Calculated properties

ZnMoN2 [P63/mmc] / HSE / electronic permittivity 12.6 / refractive index 3.54 / birefringence 0.924 / reflectance below the gap 0.313 / electronic polarisability 7.41 Å³ per formula unit